Simulation summary

BaMg₂SbBi (space group P3m1, trigonal) by WC -> unit cell volume 163.2 Å³, number of atoms in the cell 5
ScZr2O3 (space group P-62m) by DFT (r2SCAN) -> unit cell volume 76.50 Å³, number of formula units Z 1, volume per atom 12.75 Å³
ScNbW₄ (space group F4̄3m, cubic) by DFT (LDA) -> unit cell volume 410.8 Å³, number of formula units Z 4, volume per atom 17.12 Å³
cementite (iron carbide) by BLYP -> unit cell volume (16 atoms) 158.9 Å³
Ti₄PtLi (space group P4/mmm, tetragonal) by r2SCAN+SOC -> unit cell volume (Z = 1) 100.4 Å³
Cs₂AgLuBr₆ (space group Fm3̄m, cubic) by r2SCAN+rVV10 -> unit cell volume (Z = 4) 1354 Å³
Y₃ScO₆ (space group R3, rhombohedral) by DFT-PBE -> unit cell volume (hexagonal axes, 30 atoms) 419.2 Å³
HfCuSn (space group P6̄m2, hexagonal) by optB88-vdW -> unit cell volume (Z = 2) 112.1 Å³
CaCu₂In (space group P4/mmm, tetragonal) by vdW-DF-cx -> unit cell volume 75.74 Å³, number of atoms in the cell 4
Tb₃Co₈Sn₄ (space group P6₃mc, hexagonal) by DFT-PBE -> unit cell volume (30 atoms) 513.3 Å³, volume per atom 17.11 Å³
A15 Cr3Ga (space group Pm-3n) by PET-OMATPES (a learned potential that was trained on r2SCAN), at its own relaxed structure and not DFT's -> unit cell volume 94.48 Å³, number of formula units Z 2
Sc5In2N7 (space group C2/m) by DFT (r2SCAN) -> unit cell volume (Z = 2) 331.0 Å³